Compound & Space group & Functional & Remark & Result \\
\hline
Al$_2$Cu$_3$AgIr$_2$ & #160 & r²SCAN & - & unit cell volume (hexagonal axes) 320.3 Å³; number of atoms in the cell 24 \\
PtRb$_2$FrO$_2$ & #58 & r²SCAN+rVV10 & - & cell volume (Z = 2) 317.8 Å³ \\
GeSi$_5$N$_8$ & #6 & GFN1-xTB (tight binding) & - & cell volume V 161.9 Å³; number of formula units Z 1 \\
NbTa$_2$Te$_2$S$_4$ & #156 & r²SCAN+rVV10 & - & conventional cell volume (Z = 1) 201.2 Å³ \\
Li2SrSnTe2Se2 & Fmm2 & TM & - & volume of the unit cell (32 atoms) 877.8 Å³; volume per atom 27.43 Å³ \\
Zr$_2$SiN$_4$ & #6 & SevenNet-l3i5+D3(BJ) (machine-learned potential) & doubtful: it relaxed to a cell whose proportions differ from the given one's by over 8% & cell volume V 199.6 Å³; number of atoms in the cell 14 \\
GaCuAgPt & #47 & GGA-PBEsol & - & cell volume V (Z = 1) 57.28 Å³ \\
Tl2Pb5Bi2Te10 & R-3m & r²SCAN & - & cell volume V (hexagonal axes) 1982 Å³; number of formula units Z 3; volume per atom 34.77 Å³ \\